r2SCAN+U gives CrLiO6Se2 (P3) a bulk modulus of 55 GPa.